Calculated properties

Formula	Space group	System	Functional	Result
VSTe	P3m1	lattice fixed to that of SnSTe	rVV10	lowest Γ-point phonon frequency excluding acoustic modes (imaginary reported as negative) 12.39 cm^-1
CdZnS2	P-4m2	-	r2SCAN shifted to the HSE06 gap	real part of the refractive index at 589 nm with the electric field perpendicular to c 2.42; c-axis refractive index at 589 nm 2.44
Nb2FeGe2	C2/m	-	HSE06 hybrid DFT	calculated bandgap energy 0.00 eV
MnRhAs2	P-3m1	-	r2SCAN meta-GGA	net magnetic moment μ 1.05 μ_B/atom